Calculated properties

* Cd2 Mg2 S3 Te1 in P-4m2: r2SCAN+rVV10 ρ 4.00 g/cc, E_coh 3.36 eV atom⁻¹
* Cu3 K3 P2 in R-3m: r2SCAN meta-GGA ρ 3.32 g/cc, E_hull (compound itself excluded from the hull) -48 meV atom⁻¹, E_coh 3.04 eV atom⁻¹